Within MS1, VCr2InB4 (Pmmm) is found to have an enthalpy of formation of -0.27 eV/atom.

RbAu(IO3)4 (C2, no. 5) was studied in r2SCAN shifted to the HSE06 gap, where its real part of the refractive index for E ∥ b at 589 nm equals 1.97, its principal refractive index at 589 nm (3° from a) equals 2.11 and its principal refractive index at 589 nm (axis nearly normal to the ab plane) equals 2.21.

LiMgTlO3 (Imm2, no. 44) was studied in LDA, where its atomic volume equals 10.9 Å³ per atom.

Within r2SCAN, Y2AgO4 (I4/mmm) is found to have a principal component of the electric field gradient at the yttrium site of 5.78 ×10²¹ V/m², an EFG asymmetry (Y) of 0.00, a principal component of the electric field gradient at the silver site of 16.1 ×10²¹ V/m² and an EFG asymmetry (Ag) of 0.00.

suredaite (PbSnS3) was studied in r2SCAN+SOC (remark: The undoped crystal's own electrons and holes change the coefficient by 10 μV/K or more up to 10¹⁸ per cm³ at 900 K, and the second set's often at heavier doping and lower temperature too. Those values hang on the gap, and on giving electrons and holes the same relaxation time. r2SCAN usually makes a gap too narrow. HSE06 gives these bands a gap of 1.56 eV), where its intrinsic S_aa(600 K) equals 781 μV K⁻¹, its intrinsic S_aa(900 K) equals 442 μV K⁻¹, its b-axis Seebeck coefficient α_b (undoped, T = 600 K) equals -268 μV K⁻¹, its b-axis Seebeck coefficient α_b (undoped, T = 900 K) equals -170 μV K⁻¹, its intrinsic S_cc(600 K) equals -798 μV K⁻¹ and its intrinsic S_cc(900 K) equals -568 μV K⁻¹.

Within HSE06, Sc2InAlN4 (R-3m) (+0.75% biaxial strain in the (0001) plane) is found to have a theoretical band gap of 2.54 eV.

Co3S8 (R-3, no. 148) was studied in r2SCAN, where its atomic volume equals 15.0 Å³ per atom.

Within r2SCAN+rVV10 with HSE06 band edges, the ThCu2P2(10-11)/Sb2Te3(0001) heterojunction is found to have a valence-band edge of ThCu2P2 above that of Sb2Te3 of 0.297 eV and a conduction-band edge of ThCu2P2 above that of Sb2Te3 of 0.434 eV.

BaMg2GeSi (I4mm, no. 107) was studied in r2SCAN, where its unscreened Drude ħω_p equals 1.94 eV, its lowest bare plasma energy over all polarisations equals 1.80 eV, its lowest plasmon energy equals 12.14 eV, its solar absorptance of an opaque sample equals 55 %, its daylight transmission at 10 nm thickness equals 23 % and its hyperbolic bandwidth equals 0.00 eV.

Within r2SCAN, Y3P2Se (P-3m1, no. 164) is found to have an unscreened Drude ħω_p of 3.77 eV, a lowest bare plasma energy over all polarisations of 2.57 eV, a lowest plasmon energy of 1.48 eV, a threshold photon energy ħω_ib for interband absorption of 0.48 eV, an extent of the optically clear region above the plasmon energy of 0.50 eV and a solar absorptance of an opaque sample of 61 %.

CaIrSn (P4/nmm, no. 129) ((001) in-plane biaxial strain of -1.5%) was studied in r2SCAN (remark: without LO-TO splitting), where its maximum zone-center phonon frequency (no LO-TO splitting) equals 215 cm-1.

In5P3Te3 (Pmm2, no. 25) was studied in r2SCAN+rVV10, where its bulk modulus equals 46 GPa.

Within r2SCAN, Mg8Pd2Sn3 (Cmmm, no. 65) is found to have an enthalpy of formation of -0.28 eV/atom.

Within r2SCAN+rVV10 with HSE06 band edges, the GeSb2Te4(0001)/rhombohedral Al2O3(0001) heterojunction is found to have a valence-band edge of GeSb2Te4 above that of Al2O3 of 2.41 eV and a conduction-band edge of GeSb2Te4 above that of Al2O3 of -5.56 eV.

CsYCdTe3 (Cmcm, no. 63) was studied in HSE06, where its theoretical smallest direct gap equals 2.30 eV, its theoretical electronic band gap E_g with SOC included equals 1.97 eV and its theoretical direct band gap with SOC equals 2.03 eV.

SrAs2Se4 (P1, no. 1) was studied in HSE06, where its theoretical smallest direct gap equals 1.68 eV and its theoretical electronic band gap E_g with SOC included equals 1.45 eV.

ordered In0.2Al0.8P0.8As0.2 (R3m, no. 160) was studied in r2SCAN, where its lowest zone-centre optic mode frequency (negative when imaginary) equals 51.84 cm-1, its average lattice thermal conductivity at room temperature equals 37.50 W/m·K, its lattice contribution to the thermal conductivity normal to the c axis at room temperature equals 48.13 W/m·K and its isotopically pure lattice thermal conductivity κ_pure at room temperature, averaged over x, y and z equals 37.56 W/m·K.

Within r2SCAN shifted to the HSE06 gap, terbium oxysulfide (P-3m1, no. 164) (remark: 4f levels left out) is found to have a direct absorption onset at α = 1 μm⁻¹ of 4.78 eV, a theoretical onset energy in excess of the band gap E_g of 0.72 eV, a direct absorption onset at α = 10 μm⁻¹ of 5.44 eV, an α_direct at λ = 589 nm of 0.00 per μm and a photovoltaic efficiency limit of a 0.5 μm film from direct optical transitions of 0.0 %.

Within r2SCAN, Tl2BeGeS4 (I-4, no. 82) is found to have an enthalpy of formation of -0.61 eV/atom.

Zr2Pd2Au (Cmcm, no. 63) was studied in r2SCAN, where its atomic volume equals 18.3 Å³ per atom.

Within HSE06+SOC, BaLaAuTe2Se (Cmcm, no. 63) is found to have an intrinsic S_aa(900 K) of -83 μV K⁻¹, a b-axis Seebeck coefficient α_b (undoped, T = 600 K) of 346 μV K⁻¹, a b-axis Seebeck coefficient α_b (undoped, T = 900 K) of 270 μV K⁻¹, an intrinsic S_cc(600 K) of -174 μV K⁻¹ and an intrinsic S_cc(900 K) of -164 μV K⁻¹.

SiC3H9Cl (P21/m, no. 11) was studied in r2SCAN+rVV10, where its mean net atomic charge of Si from Bader analysis equals 2.93 e, its mean net atomic charge of C from Bader analysis equals -0.82 e, its mean net atomic charge of H from Bader analysis equals 0.04 e and its mean net atomic charge of Cl from Bader analysis equals -0.80 e.

Ba4ZnO5 (I4) was studied in AK13, where its ⟨ε_∞⟩ equals 3.866, its n_∞ (orientational average) equals 1.966 and its n_e − n_o equals -0.092.

Within r2SCAN+rVV10, a film of AuZn(110) on monoclinic Al2O3(100) is found to have a minimum interfacial distance of 2.34 Å and an interface dipole barrier of 0.627 eV.

Ta3Nb4Ru (P4/mmm, no. 123) was studied in r2SCAN (remark: metallic, and in good metals electrons carry most of the heat), where its ratio of bulk modulus to shear modulus equals 3.31, its longitudinal wave velocity equals 4.87 km/s, its speed of sound (transverse waves) equals 2.26 km/s, its mean sound speed equals 2.54 km/s, its Debye temperature T_D equals 292 K and its κ_ph,min equals 0.78 W/m·K.

a film of PrHg(110) on Ag2MoO4(110) was studied in r2SCAN+rVV10 (remark: this method failed a lab check: work of separation), where its separation work equals 2.54 J/m².

Within r2SCAN+rVV10 with HSE06 band edges, the point defect H_i in WO(P2O7) (C2/m, no. 12) (under the most favorable growth conditions for the defect) (remark: further charges may be stable) is found to have an E_f(q = +1, E_F = E_VBM) of -2.14 eV and an E_f(q = 0, E_F = E_VBM) of 0.46 eV.

Within r2SCAN+rVV10, GeP2Se6 (R3) is found to have a m_e* (DOS) of 0.22 m0, a N_C (300 K) of 2.5e+18 per cm³, an energy offset of the second conduction band from the first of 2.21 eV, a hole effective mass m_h* of 1.5 m0, a density-of-states mass m_d* for holes of 5.4 m0 and a valence band effective density of states N_v at room temperature of 3.1e+20 per cm³.

Within r2SCAN, half-Heusler HfIrSb (T/K = 300) is found to have an upper cut-off frequency enclosing 50% of the integrated spectral thermal conductivity κ(ω) for 100 nm grains of 98 cm-1 and an upper cut-off frequency enclosing 90% of the integrated spectral thermal conductivity κ(ω) for 100 nm grains of 151 cm-1.

Within r2SCAN, Sr2Au6Ga3 (R-3c, no. 167) is found to have a total DOS at the Fermi energy calculated with SOC of 0.29 per eV per atom.

Within r2SCAN+rVV10, RbCr2Se4 (C2/m, no. 12) is found to have a μ_0M_s of 0.34 T and a DOS spin polarization at E_F of 67 %.

YFeSi2 (P21/m, no. 11) was studied in r2SCAN, where its density of electronic states at ε_F equals 0.37 per eV per atom.